crystal; symmetry; method; result
Pb2ZrHfO6; P4mm; SevenNet-l3i5 (machine-learned potential); "unit-cell volume 148.6 Å³; number of formula units Z 1; volume per atom 14.86 Å³"
ordered LiMg0.5Cd0.5As; P-4m2; HSEsol; "unit-cell volume 117.5 Å³; number of atoms in the cell 6"